PBEsol+DMFT predicts that Ca2RuIrGaSi (Pmm2) has a coefficient of the T-linear term in the electronic heat capacity of 3.786 mJ/(mol K²).
r²SCAN+rVV10 predicts that tetragonal Ca8BiAs5 (I-4) has an energy above the ground-state hull of 47 meV/atom, an atomisation energy per atom of 3.82 eV atom⁻¹, a total DOS at the Fermi energy of 0.62 per eV per atom, an unrenormalised electronic heat capacity coefficient of 20.6 mJ/(mol K²), a mass density of 4.11 g/cc and a DFT+SOC formation energy of -1.290 eV atom⁻¹.